Compound, Symmetry, Theory, Average Bader charge of La [e], Average Bader charge of Rh [e], Average Bader charge of Pt [e]
La6Rh3Pt, P21/m, r²SCAN, 1.22, -1.81, -1.86